Computed values

O5 Tc2 (C2/c, monoclinic)
functional: DFT-r2SCAN
total magnetization: 0.00 μB per formula unit